DFT results

Calculations on LaScP2 in P4/mmm with PBEsol yield an average linear CTE at 300 K of 13.09 ppm/°C, a thermodynamic Grüneisen parameter γth at 300 K of 1.907, a Cp (300 K) of 95.24 J/(mol K) and a third-law entropy at 298.15 K of 123.84 J/(mol K).

Calculations on ZnSe in Cmc2_1 with PET-OMAD-S (machine-learned potential) yield an average linear CTE at 300 K of 8.371 ppm/°C, a thermodynamic Grüneisen parameter γth at 300 K of 0.904, a Cp (300 K) of 47.66 J/(mol K) and a third-law entropy at 298.15 K of 73.14 J/(mol K). Experiment gives ZnSe (F-43m) a linear thermal expansion coefficient of 7.7 10⁻⁶/K and a heat capacity of 49 J/(mol K) (300 K). Experiment gives ZnSe (cubic, F-43m) a standard entropy of 71.1 J/(mol K) (298 K). Experiment gives ZnSe (zincblende, F-43m) a Grüneisen parameter of 0 (low-temperature limit, from thermal expansion).

With PBEsol, we obtain for LuTiH4 in P4/mmm an average linear CTE at 300 K of 5.689 ppm/°C, a thermodynamic Grüneisen parameter γth at 300 K of 1.033, a Cp (300 K) of 60.42 J/(mol K) and a third-law entropy at 298.15 K of 70.56 J/(mol K).

With PBEsol, we obtain for cubic V3Si an average linear CTE at 300 K of 7.209 ppm/°C, a thermodynamic Grüneisen parameter γth at 300 K of 1.484, a Cp (300 K) of 92.96 J/(mol K) and a third-law entropy at 298.15 K of 97.20 J/(mol K). In the lab, it shows a linear thermal expansion coefficient of 8 10⁻⁶/K (A15, Cr3Si type), a heat capacity of 91.4 J/(mol K) (298.15 K) and a standard entropy of 101.46 J/(mol K) (298 K).